monoclinic SnLi2GeS4 [Cm, no. 8] by DFT (r2SCAN) → conventional cell volume 347.4 Å³, number of atoms in the cell 16, volume per atom 21.71 Å³
Ni2CoAl5 [Imm2] by DFT (PBEsol) → unit cell volume (Z = 2) 201.6 Å³, volume per atom 12.60 Å³